DFT results

formula & symmetry & method & result \\
\hline
Sr2TaMoO6 & I4/m & r2SCAN+U shifted to the HSE06 gap & ordinary index n$_{o}$ at 589 nm (E ⊥ c) 2.39; refractive index n$_{c}$ at 589 nm 2.48 \\
C30H36Br2N2O4 & P-1 & r2SCAN+rVV10 shifted to the HSE06 gap & refractive index at 589 nm in a direction 45° from the a axis 1.58; refractive index at 589 nm in a direction 40° from the b axis 2.02; refractive index at 589 nm in a direction 47° from the a axis 2.14 \\
BiSrO$_{2}$Br & Cmcm & r2SCAN shifted to the HSE06 gap with spin–orbit coupling & refractive index at 589 nm for light polarized along a 2.13; b-axis refractive index at 589 nm 2.02; refractive index n$_{c}$ at 589 nm 2.17 \\
SrCuInSe3 & P21/m & r2SCAN+rVV10 shifted to the HSE06 gap & refractive index at 589 nm in a direction 23° from the a axis 2.90; b-axis refractive index at 589 nm 2.98; RI at 589 nm (37° from the c axis) 3.38 \\